Formula & Space group & Functional & Result \\
\hline
PbGe2Te3 & No. 156 & r²SCAN+rVV10 & unit cell volume (Z = 1) 175.9 Å³ \\
In3BSb4 & No. 121 & PBE0-1/3 & unit cell volume 469.3 Å³; number of atoms in the cell 16; volume per atom 29.33 Å³ \\
Mg3Hg3Se2Te4 & No. 156 & DFT-HSE06 & unit cell volume (Z = 1) 384.2 Å³ \\
elpasolite Rb2KInF6 & - & PET-OMat-S (machine-learned potential) & unit cell volume (40 atoms) 803.9 Å³ \\
lanthanum nitride LaN2 & No. 225 & DFT (LDA) & unit cell volume (12 atoms) 186.1 Å³ \\
bismuth manganese tin selenide BiMnSn2Se5 & No. 36 & r²SCAN+rVV10 & unit cell volume 965.5 Å³; number of atoms in the cell 36 \\
PdTeSe & No. 198 & DFT-r2SCAN & unit cell volume 270.8 Å³; number of formula units Z 4; volume per atom 22.57 Å³ \\
copper silver silicide Cu5AgSi & No. 123 & optB88-vdW & unit cell volume 96.77 Å³; number of atoms in the cell 7 \\
AgCu intermetallic & No. 166 & MACE-MPA-0 (machine-learned potential) & unit cell volume (hexagonal axes, Z = 3) 91.46 Å³; volume per atom 15.24 Å³ \\
scandium zirconium nitride ScZrN2 & No. 166 & DFT-r2SCAN & unit cell volume (hexagonal axes, 12 atoms) 140.5 Å³ \\
chalcopyrite zinc silicon arsenide & - & r²SCAN+rVV10 & unit cell volume 339.8 Å³; number of atoms in the cell 16 \\
Mn2Fe3Ni3 intermetallic & No. 99 & MACE-MPA-0 (machine-learned potential) & unit cell volume (8 atoms) 92.86 Å³; volume per atom 11.61 Å³ \\
LiY2CuSe4 & Pmn21 & DFT-r2SCAN & unit cell volume 385.3 Å³; number of formula units Z 2 \\
rock-salt cadmium sulfide & - & SCAN+rVV10 & unit cell volume 160.3 Å³; number of formula units Z 4 \\
cobalt platinum tin antimonide Co2Pt2SnSb & No. 160 & PET-OMat-S (machine-learned potential) & unit cell volume (hexagonal axes, 18 atoms) 341.9 Å³; volume per atom 19.00 Å³ \\
zirconium monosilicide & No. 194 & DFT-PBEsol & unit cell volume (Z = 2) 80.21 Å³ \\
chalcopyrite magnesium silicon arsenide & No. 122 & DFT-PBEsol & unit cell volume 372.8 Å³; number of formula units Z 4; volume per atom 23.30 Å³ \\
lithium titanium vanadium oxide LiTi2V2O6 & No. 5 & DFT-r2SCAN & unit cell volume (Z = 2) 213.6 Å³ \\
Zn2GaSbN4 & I-4 & DFT-r2SCAN & unit cell volume 199.0 Å³; number of formula units Z 2 \\
Zn4SSeTe2 & No. 121 & DFT-PBEsol & unit cell volume (16 atoms) 386.8 Å³ \\
manganese vanadium oxide Mn3V2O10 & No. 12 & r²SCAN+rVV10 & unit cell volume 404.1 Å³; number of formula units Z 2; volume per atom 13.47 Å³ \\
CdZnGe2P4 & No. 82 & DFT-HSE06 & unit cell volume 340.5 Å³; number of formula units Z 2 \\
CrB-type LaGa & Cmcm & PET-OMat-S (machine-learned potential) & unit cell volume 224.4 Å³; number of atoms in the cell 8 \\
Cs3AsCl6 & No. 14 & r²SCAN+rVV10 & unit cell volume 702.2 Å³; number of atoms in the cell 20 \\